Simulation summary

Formula  Symmetry  Method  Bulk modulus (K) [GPa]
ZrMoO$_{4}$  I4$_{1}$/amd, #141  r2SCAN+U  270
Y$_{5}$V$_{2}$O$_{12}$  P$\bar{1}$, #2  r2SCAN+U  157
W$_{2}$B  I4/mcm, #140  r²SCAN  347
Hf$_{5}$Al$_{3}$  P6$_{3}$/mcm, #193  r²SCAN  117
Sr2HfZrO6  Fm-3m  r²SCAN  170
GeAs$_{2}$Te$_{4}$  R$\bar{3}$m, #166  r2SCAN+rVV10  34